Computed values

Crystal	Theory	Remark	Result
I4/mmm MoSi2(110) on Pm-3m VRh3(111)	r²SCAN+rVV10	-	work of separation 5.02 J/m²; shortest distance across 2.48 Å; contact potential -0.95 eV
B2 ErMg(111)/trigonal CaMg₂N₂(0001)	r²SCAN+rVV10	this method failed a lab check: work of separation	work of separation 1.60 J/m²
fcc Pt(100)/orthorhombic SrHfO₃(010)	r²SCAN+rVV10	this method failed a lab check: work of separation	work of separation 2.01 J/m²
R-3m NiBr2(0001) on P-4m2 CdZnTe2(112) [zincblende (110)]	r²SCAN+rVV10	-	work of separation 0.17 J/m²; shortest distance across 3.81 Å; interface dipole -0.03 eV